We ran r²SCAN-L on V3Al (space group P4/mmm, #123) and found that its average volume per atom is 13.8 Å³/atom.